With r²SCAN, we obtain for ZrRhPt6 [P4/mmm] a magnetic moment per formula unit of 1.94 μB. Calculations on Cr2O5P [C2/c, #15] with r2SCAN+U+rVV10 yield a net moment per formula unit of 0.00 μB. With HISS, we obtain for IrV [Pm-3m, #221] a total spin moment per formula unit of 2.00 μB. With r²SCAN, we obtain for LaPdZn [P-62m, #189] a net magnetic moment of 0.00 μB/formula unit. With r²SCAN, we obtain for Ca3Ni8Rh [R-3m, #166] a total magnetic moment of 3.82 μB per formula unit. With r²SCAN, we obtain for CsNi3Se2Tl [R-3m, #166] a total spin moment of 0.02 μB per formula unit. Calculations on palladosilicide (dipalladium silicide) with vdW-DF-cx yield a magnetic moment of 0.00 μB/formula unit. With r2SCAN+U, we obtain for O5Ti4 [I4/m, #87] a net moment per formula unit of 0.00 μB. Calculations on S4SeZn5 [I-4m2, #119] with r2SCAN+rVV10 yield a net magnetic moment of 0.00 μB per formula unit. With r²SCAN, we obtain for BaO6SrVZr [F-43m, #216] (remark: another spin order may be lower) a total spin moment per formula unit of 1.0 μB. Calculations on BNb2Rh6 [P-3m1, #164] with r²SCAN yield a total spin moment per formula unit of 0.00 μB. Calculations on MgPt3 [I4/mmm] with r2SCAN+rVV10 yield a magnetic moment per formula unit of 0.00 μB.